Computed values

According to DFT (r2SCAN), L21 Ru2CrAl has an E above hull of 6 meV/atom, a cohesive energy of 5.29 eV/atom, a density of states at the Fermi level of 0.72 per eV per atom, a γ_band of 6.80 mJ/(mol K²) and a D_calc of 8.92 g/cm^3.

At the DFT (r2SCAN) level, LaRhAs in P63/mmc shows an E above hull of 26 meV/atom, a cohesive energy of 5.34 eV/atom, a density of states at the Fermi level of 0.79 per eV per atom, a γ_band of 5.58 mJ/(mol K²) and a D_calc of 7.96 g/cm^3.

At the DFT (r2SCAN) level, Ni3S8 in R-3, rhombohedral shows an E above hull of 55 meV/atom, a cohesive energy of 3.71 eV/atom, a density of states at the Fermi level of 0.32 per eV per atom, a γ_band of 8.5 mJ/(mol K²) and a D_calc of 4.03 g/cm^3.

According to DFT (r2SCAN), Ba5MgIn4 in P4/mmm has an E above hull of 71 meV/atom, a cohesive energy of 2.58 eV/atom, a density of states at the Fermi level of 0.76 per eV per atom, a γ_band of 17.8 mJ/(mol K²) and a D_calc of 4.93 g/cm^3.

According to DFT (r2SCAN), Mg3Au4Al in P4/mmm, tetragonal has an E above hull of 17 meV/atom, a cohesive energy of 3.36 eV/atom, a density of states at the Fermi level of 0.26 per eV per atom, a γ_band of 4.88 mJ/(mol K²), a D_calc of 10.79 g/cm^3 and a ΔH_f (incl. SOC) of -0.566 eV/atom.

According to DFT (r2SCAN), Ag2Au in Immm, orthorhombic has an E above hull of 0.0 meV/atom, a cohesive energy of 3.12 eV/atom, a density of states at the Fermi level of 0.24 per eV per atom, a γ_band of 1.71 mJ/(mol K²), a D_calc of 13.17 g/cm^3 and a ΔH_f (incl. SOC) of -0.064 eV/atom.

According to DFT (r2SCAN), CuPtSe3 in C2/m, monoclinic has an E above hull of 69 meV/atom, a cohesive energy of 3.72 eV/atom, a density of states at the Fermi level of 0.56 per eV per atom, a γ_band of 6.55 mJ/(mol K²), a D_calc of 8.12 g/cm^3 and a ΔH_f (incl. SOC) of -0.286 eV/atom.

According to DFT (r2SCAN), Ta2FeNi in Amm2 has an E above hull of 124 meV/atom, a cohesive energy of 6.38 eV/atom, a density of states at the Fermi level of 0.33 per eV per atom, a γ_band of 3.12 mJ/(mol K²), a D_calc of 13.92 g/cm^3 and a ΔH_f (incl. SOC) of -0.083 eV/atom.

At the DFT (r2SCAN) level, ScRuIrIn in Pmmm, orthorhombic shows an E above hull of 77 meV/atom, a cohesive energy of 5.53 eV/atom, a density of states at the Fermi level of 0.43 per eV per atom, a γ_band of 4.08 mJ/(mol K²), a D_calc of 11.46 g/cm^3 and a ΔH_f (incl. SOC) of -0.554 eV/atom.

At the DFT (r2SCAN) level, Ti2WSn in P4/mmm, tetragonal shows an E above hull of 73 meV/atom, a cohesive energy of 5.37 eV/atom, a density of states at the Fermi level of 0.37 per eV per atom, a γ_band of 3.48 mJ/(mol K²), a D_calc of 9.70 g/cm^3 and a ΔH_f (incl. SOC) of -0.208 eV/atom.

At the DFT (r2SCAN) level, LaPdPtGa in P-6m2, hexagonal shows an E above hull of 37 meV/atom, a cohesive energy of 5.13 eV/atom, a density of states at the Fermi level of 0.45 per eV per atom, a γ_band of 4.20 mJ/(mol K²), a D_calc of 10.26 g/cm^3 and a ΔH_f (incl. SOC) of -0.975 eV/atom.

At the DFT (r2SCAN) level, Ba6AgSi2 in Immm, orthorhombic shows an E above hull of 71 meV/atom, a cohesive energy of 3.00 eV/atom, a density of states at the Fermi level of 0.33 per eV per atom, a γ_band of 6.93 mJ/(mol K²) and a D_calc of 4.27 g/cm^3.

At the DFT (r2SCAN) level, Sc6Ni5Ga in Cmmm, orthorhombic shows an E above hull of 24 meV/atom, a cohesive energy of 4.68 eV/atom, a density of states at the Fermi level of 0.70 per eV per atom, a γ_band of 19.9 mJ/(mol K²) and a D_calc of 5.43 g/cm^3.

At the DFT (r2SCAN) level, Ca2Co7 in R-3m, rhombohedral shows an E above hull of 104 meV/atom, a cohesive energy of 4.04 eV/atom, a density of states at the Fermi level of 0.50 per eV per atom, a γ_band of 10.71 mJ/(mol K²) and a D_calc of 6.23 g/cm^3.

At the r²SCAN+U level, SrMnSbO6 in P312, trigonal shows an E above hull of 128 meV/atom, a density of states at the Fermi level of 0.51 per eV per atom, a γ_band of 10.80 mJ/(mol K²), a D_calc of 4.86 g/cm^3 and a ΔH_f (incl. SOC) of -1.979 eV/atom.

At the DFT (r2SCAN) level, HfNiIr2 in P4/mmm shows an E above hull of 13 meV/atom, a cohesive energy of 7.04 eV/atom, a density of states at the Fermi level of 0.64 per eV per atom, a γ_band of 6.04 mJ/(mol K²), a D_calc of 17.75 g/cm^3 and a ΔH_f (incl. SOC) of -0.724 eV/atom.

According to DFT (r2SCAN), Hf2Cu3Ga4 in Cmce, orthorhombic has an E above hull of 11 meV/atom, a cohesive energy of 4.34 eV/atom, a density of states at the Fermi level of 0.30 per eV per atom, a γ_band of 6.39 mJ/(mol K²), a D_calc of 10.08 g/cm^3 and a ΔH_f (incl. SOC) of -0.361 eV/atom.

According to DFT (r2SCAN), Mg3Pd3In in R-3m, rhombohedral has an E above hull of 32 meV/atom, a cohesive energy of 3.45 eV/atom, a density of states at the Fermi level of 0.39 per eV per atom, a γ_band of 6.44 mJ/(mol K²) and a D_calc of 6.63 g/cm^3.

According to r²SCAN+U, VO2Te in C2/m, monoclinic has an E above hull of 334 meV/atom, a density of states at the Fermi level of 0.31 per eV per atom, a γ_band of 2.92 mJ/(mol K²), a D_calc of 6.22 g/cm^3 and a ΔH_f (incl. SOC) of -1.512 eV/atom.

At the DFT (r2SCAN) level, In4GaBi in Immm, orthorhombic shows an E above hull of 99 meV/atom, a cohesive energy of 2.38 eV/atom, a density of states at the Fermi level of 0.42 per eV per atom, a γ_band of 5.94 mJ/(mol K²), a D_calc of 7.46 g/cm^3 and a ΔH_f (incl. SOC) of 0.072 eV/atom.

According to r²SCAN+rVV10, ordered LaSe0.2S0.8 in Immm, orthorhombic has an E above hull of 7 meV/atom, a cohesive energy of 6.04 eV/atom, a density of states at the Fermi level of 0.58 per eV per atom, a γ_band of 2.74 mJ/(mol K²) and a D_calc of 5.80 g/cm^3.

At the r²SCAN+U level, Cs2NpV3F12 in R-3m, rhombohedral shows an E above hull of 49 meV/atom, a density of states at the Fermi level of 0.16 per eV per atom, a γ_band of 6.7 mJ/(mol K²), a D_calc of 4.90 g/cm^3 and a ΔH_f (incl. SOC) of -3.319 eV/atom.

According to DFT (r2SCAN), Zr9Cu2P4 in P4/mbm, tetragonal has an E above hull of 0.0 meV/atom, a cohesive energy of 5.85 eV/atom, a density of states at the Fermi level of 0.80 per eV per atom, a γ_band of 28.2 mJ/(mol K²) and a D_calc of 6.57 g/cm^3.

At the DFT (r2SCAN) level, YPd4ZnAl2 in R-3m shows an E above hull of 68 meV/atom, a cohesive energy of 4.46 eV/atom, a density of states at the Fermi level of 0.41 per eV per atom, a γ_band of 7.68 mJ/(mol K²) and a D_calc of 7.90 g/cm^3.

According to DFT (r2SCAN), Hf2TiNi2Pd2As4 in Pm, monoclinic has an E above hull of 0.0 meV/atom, a cohesive energy of 5.03 eV/atom, a density of states at the Fermi level of 0.11 per eV per atom, a γ_band of 2.9 mJ/(mol K²), a D_calc of 9.52 g/cm^3 and a ΔH_f (incl. SOC) of -0.810 eV/atom.

According to DFT (r2SCAN), Y6MnS8 in Fm-3m, cubic has an E above hull of 44 meV/atom, a cohesive energy of 5.62 eV/atom, a density of states at the Fermi level of 0.24 per eV per atom, a γ_band of 8.7 mJ/(mol K²) and a D_calc of 4.24 g/cm^3.

According to DFT (r2SCAN), Ti2Co2Pt in P4/mbm has an E above hull of 77 meV/atom, a cohesive energy of 5.39 eV/atom, a density of states at the Fermi level of 0.54 per eV per atom, a γ_band of 6.35 mJ/(mol K²), a D_calc of 10.1 g/cm^3 and a ΔH_f (incl. SOC) of -0.487 eV/atom.

At the DFT (r2SCAN) level, Cu4NiSe4 in I-42m, tetragonal shows an E above hull of 48 meV/atom, a cohesive energy of 3.56 eV/atom, a density of states at the Fermi level of 0.59 per eV per atom, a γ_band of 12.51 mJ/(mol K²) and a D_calc of 6.20 g/cm^3.

According to DFT (r2SCAN), VMn2Pd6 in Fmmm, orthorhombic has an E above hull of 27 meV/atom, a cohesive energy of 4.35 eV/atom, a density of states at the Fermi level of 0.35 per eV per atom, a γ_band of 7.47 mJ/(mol K²) and a D_calc of 10.03 g/cm^3.

At the DFT (r2SCAN) level, YMgNi10 in Pmmm, orthorhombic shows an E above hull of 55 meV/atom, a cohesive energy of 4.50 eV/atom, a density of states at the Fermi level of 0.79 per eV per atom, a γ_band of 22.3 mJ/(mol K²) and a D_calc of 7.54 g/cm^3.

At the DFT (r2SCAN) level, Mg2NiIr3Ge4 in P-4m2 shows an E above hull of 109 meV/atom, a cohesive energy of 4.84 eV/atom, a density of states at the Fermi level of 0.41 per eV per atom, a γ_band of 9.6 mJ/(mol K²), a D_calc of 9.88 g/cm^3 and a ΔH_f (incl. SOC) of -0.335 eV/atom.

According to DFT (r2SCAN), Ra2Cu2AmNbO8 in P4/mmm has an E above hull of 15 meV/atom, a cohesive energy of 5.48 eV/atom, a density of states at the Fermi level of 0.18 per eV per atom, a γ_band of 6.0 mJ/(mol K²), a D_calc of 8.92 g/cm^3 and a ΔH_f (incl. SOC) of -2.479 eV/atom.